Formula  Symmetry  Case  measured  Method  Remark  Result
H2MnO6Pu  Cm  -  -  r2SCAN+U  -  formation energy -1.8 eV/atom
Cr5CuRh6  Immm  -  -  r2SCAN meta-GGA  -  largest spin moment within a sphere 2.85 μB
Nb6WZn  I4/mmm  -  -  r2SCAN meta-GGA  -  resistivity at 300 K 50 μΩ cm
LiCoO2(10-14) deposited on CdZnTe2(001) [zincblende (100)]  -  -  -  r2SCAN+rVV10  -  work of separation 0.55 J/m²; shortest distance across 1.99 Å; interface dipole -0.85 eV
Pd4Sc2Zn3  C2/m  -  -  r2SCAN meta-GGA  -  interband ε2 (0.5 eV) 69; interband ε2 (0.75 eV) 52; interband ε2 (1 eV) 36; interband ε2 (1.25 eV) 31; interband ε2 (1.5 eV) 28; interband ε2 (2 eV) 16
KCuZrSe3  Cmcm, No. 63  Cu-site Sm  -  r2SCAN with HSE06 band edges  further charges may be stable  unpaired electrons outside 4f shells (charge +2) 0.00; unpaired electrons outside 4f shells (charge +1) 1
RuTe2(110) deposited on HfS3(001)  -  -  -  r2SCAN+rVV10  -  work of separation 0.28 J/m²; shortest distance across 3.40 Å; interface dipole -0.02 eV
Ag2In2S6Si  Cc  -  -  r2SCAN+SOC  -  undoped Seebeck coefficient (900 K) -704 μV/K
Cm2CBr2  P-3m1  -  -  HSE06 hybrid DFT  -  calculated band gap 0.3 eV
Cu2MnS8Ti3  R-3m  -  -  r2SCAN+SOC  -  orbital moments (spins along c, Cu) 0.003 μB; orbital moments (spins along c, Ti) -0.002 μB; orbital moments (spins along a, Cu) 0.005 μB; orbital moments (spins along a, Ti) -0.004 μB
Mg2InSbN4  Pmn21  Mg vacancy  -  r2SCAN with HSE06 band edges  further charges may be stable  zero phonon line (electron capture at charge +1) 1.14 eV; relaxation energy (electron capture at charge +1) 0.85 eV
GaNi4Ti3  P4/mmm  -  -  r2SCAN meta-GGA  -  wavelength (dip in reflectance) 730 nm; reflectance (dip in reflectance) 41 %
YMnSe3  Pnma  -  -  r2SCAN meta-GGA  -  magnetisation 0.43 T; spin polarisation at Fermi level 100 %
clinoenstatite (magnesium metasilicate)  P21/c  interstitial Na atom (Na_i)  -  the study of a defect (r2SCAN, against HSE06's band edges, with one trapped carrier's self-interaction removed)  -  defect's formation energy in mid-gap, under the growth that favours it 1.04 eV; mid-gap cost of interstitial Na from its element 0.18 eV
AgScTe2  R-3m  -  -  r2SCAN+rVV10  -  hole mass (in the ab plane) 0.18 m_e; hole mass (along c) 0.74 m_e
Fe3PtSi4  R3  -  -  PET-OMat-S (machine-learned potential)  -  formation energy -0.5 eV/atom
In6O12Pu  R-3  -  -  r2SCAN+U  -  field gradient Vzz (In) -11.2 ×10²¹ V/m²; field gradient's asymmetry (In) 0.71; quadrupole coupling size (In) 210 MHz; highest NQR line (In) 33.5 MHz
CrO2  Cmcm  -  CrO2 (rutile, P42/mnm): density = 4.89 g/cm³ (X-ray density)  r2SCAN+U  -  density 4.17 g/cm³; energy above competing phases 119 meV/atom
Ag2AlSc8  C2/m  -  -  r2SCAN meta-GGA  -  nearest neighbours (Sc–Ag) 2.82 Å; nearest neighbours (Sc–Al) 2.92 Å
Ag3F7Mg  C2/m  -  -  r2SCAN meta-GGA  has imaginary modes  most imaginary phonon frequency -64 cm-1; highest phonon frequency 508 cm-1; highest longitudinal phonon frequency at gamma 508 cm-1
a-Hf0.5Ti0.5O1.71N0.19/Ga2AsSb interface  -  -  -  r2SCAN meta-GGA  a learned potential made the glass; this method failed its lab check  insulator density 6.417 g/cm³; insulator's optical permittivity 4.848
CdSb2  I4122  temperature: 300, carriers: holes, doping: 19  -  strained cells' stresses (r2SCAN+rVV10)  -  longitudinal modulus, as AMSET was given it 57 GPa
Co2SiTi  Fm-3m  -  saturation moment per atom = 0.49 μB (L2_1)  DFT (PBE)  -  magnetic moment 0.5 μB/atom
Ag3F6Na3O6W2  R-3  Na vacancy (VNa), site 3a at 0 0 0, in equilibrium with the phases into which the crystal would decompose  -  r2SCAN with HSE06 band edges  further charges may be stable  formation energy with Fermi level at valence band top (charge 0) 0.76 eV; formation energy with Fermi level at valence band top (charge -1) 1.91 eV